Calculated properties

- monoclinic Er2Ba2O5 [C2/m]: MVS (remark: another spin order may be lower) net moment 6.00 μB/formula unit
- NiGa [P6/mmm]: DFT-r2SCAN net moment 0.00 μB/formula unit